According to hybrid DFT (HSE06), CsMnO2 [Pnma] has a cell volume of 305.8 Å³ and a number of atoms in the cell of 16.

At the DFT (r2SCAN) level, Li6MgIn2 [Pnnm] shows a volume of the unit cell (Z = 2) of 332.3 Å³ and a volume per atom of 18.46 Å³.